Simulation summary

Compound  Space group  Method  Result
SiTe  Cmc21  r²SCAN  unit cell volume 240.2 Å³; number of formula units Z 4
antiperovskite Ba3SnO  Pm-3m  AM05  unit cell volume 160.5 Å³; number of formula units Z 1
HfTaCrN3  C2/m  MACE-MPA-0 (machine-learned potential)  unit cell volume 249.8 Å³; number of formula units Z 4
BiNbO4  Cc  r²SCAN  unit cell volume (Z = 4) 446.4 Å³; volume per atom 18.60 Å³
TiVSi2  Pmmm  GGA-PBEsol  unit cell volume 53.42 Å³; number of atoms in the cell 4
MgNbFe2  Fm-3m  r²SCAN  unit cell volume (16 atoms) 243.2 Å³; volume per atom 15.20 Å³
K2NiF4-type Sr2TiO4  -  rigid-ion Morse (force field)  unit cell volume (Z = 2) 193.8 Å³
GeSn2Te3  P-3m1  r2SCAN0  unit cell volume (6 atoms) 180.2 Å³
Ta2CN  Cmc21  PET-OMat-S (machine-learned potential)  unit cell volume 179.7 Å³; number of formula units Z 4
HoIn3  Pm-3m  r²SCAN  unit cell volume (4 atoms) 96.88 Å³; volume per atom 24.22 Å³
Ir2PtAl3  P4/mmm  rev-vdW-DF2  unit cell volume (6 atoms) 83.85 Å³
ScTaZr6  P-6m2  GGA-PBEsol  unit cell volume (Z = 1) 174.4 Å³